Calculated properties

At the r2SCAN level, celestine (SrSO$_4$) shows a calculated band gap of 7.0 eV.
According to HSE06, trigonal Ag$_6$Br$_5$Cl in P3m1 has a calculated band gap of 2.4 eV.
According to r2SCAN, tetragonal La$_2$PtZn$_7$ in P$\bar{4}$m2 has a calculated band gap of 0.0 eV.
At the HSE06 level, monoclinic InAs$_2$Se$_6$ in C2/c shows a calculated band gap of 0.0 eV.